compound  symmetry  method  cell volume (8 atoms) [Å³]
Ag3Zn  No. 139  HSE06 hybrid DFT  135.5